Simulation summary

Q: What does GGA-PBEsol give for IrRhCu6 (P-6m2, no. 187)?
A: The frequency of the lowest Γ-point optical mode (negative values denote imaginary frequencies) is 67.45 cm⁻¹, the 300 K lattice-scattering resistivity in the basal plane is 18.08 μΩ·cm, the c-axis resistivity due to electron-phonon scattering at 300 K is 26.30 μΩ·cm, the total EPC strength λ is 0.258 and the electronic mean free path at T = 300 K is 6.133 nm.

Task: estimate the PET-OMat-S+D3(BJ) (machine-learned potential) result for In3P2As (P3m1, no. 156) (under biaxial strain of +1.5% in the (0001) plane).
Answer: frequency of the lowest Γ-point optical mode (negative values denote imaginary frequencies) 40.79 cm⁻¹